Computed values

| Formula | Space group | Method | Smallest calcium–calcium separation d_min [Å] | Minimum Sr–Mg interatomic distance [Å] |
|---|---|---|---|---|
| Sr4Ca4Mg | #139 | r²SCAN | 3.74 | 3.78 |